[r2SCAN] sodium promethium samarium sulfide (Na2PmSmS4) (P2/m, No. 10): cell volume (8 atoms) = 191.2 Å³
[HSE06] strontium iron lead oxide (Sr3Fe2PbO9) (P-3m1, No. 164): unit cell volume (15 atoms) = 186.7 Å³
[HSE06] barium strontium bromide (Ba2SrBr6) (P-62m, No. 189): cell volume (9 atoms) = 294.9 Å³
[rev-vdW-DF2] ZnIBr (Pmmn, No. 59): cell volume V (Z = 2) = 193.7 Å³, volume per atom = 32.29 Å³
[r2SCAN] intermetallic SrMgLi2Ga2 (P-3m1, No. 164): unit cell volume (6 atoms) = 133.2 Å³, volume per atom = 22.20 Å³
[PBEsol] B-type scandium oxide: unit-cell volume = 327.1 Å³, number of atoms in the cell = 30
[r2SCAN] LaMg3 (Fm-3m): volume of the unit cell (16 atoms) = 422.1 Å³
[r2SCAN] strontium copper scandium sulfide (SrCuScS3) (Cmcm, No. 63): unit cell volume = 481.2 Å³, number of formula units Z = 4, volume per atom = 20.05 Å³
[PBE] SnCSi2O8 (Immm, No. 71): volume of the conventional unit cell = 223.7 Å³, number of formula units Z = 2
[MS1] zinc titanium selenide (Zn2TiSe4) (I-42m, No. 121): volume of the conventional unit cell = 356.2 Å³, number of formula units Z = 2, volume per atom = 25.44 Å³
[r²SCAN+rVV10] Cu3Se4 (P-3m1): volume of the unit cell (Z = 1) = 140.0 Å³
[PBEsol+D3(BJ)] cesium zinc arsenide (CsZnAs) (P-6m2, No. 187): unit cell volume (3 atoms) = 85.11 Å³
[r²SCAN+rVV10] YOS (I4/mmm, No. 139): unit-cell volume (Z = 4) = 211.0 Å³
[PBEsol] Ni2Gd2GeSi (P-6m2, No. 187): cell volume V = 108.6 Å³, number of atoms in the cell = 6, volume per atom = 18.09 Å³
[PBEsol] intermetallic Ti4RuRh (P4/mmm, No. 123): volume of the conventional unit cell = 88.62 Å³, number of formula units Z = 1, volume per atom = 14.77 Å³
[r2SCAN] InAlAg2S2Te2 (C2, No. 5): cell volume V = 436.0 Å³, number of atoms in the cell = 16